| crystal | space group | system | method | result |
|---|---|---|---|---|
| Cd5Cu4Mn | #123 | - | LDA | DOS within ~0.2 eV of EF 0.402 states/eV per atom; largest local magnetic moment (spin contribution) 3.099 μ_B |
| tetragonal Pt2Si | - | biaxially strained by -2.4% in the (100) plane | MS1 | DOS within ~0.2 eV of EF 0.282 states/eV per atom; mean carrier speed at the Fermi energy 8.799 10⁵ m/s; E(ε) − E(0) 14.63 meV per atom; mean in-plane stress σ∥ (positive = tensile) -6.692 GPa |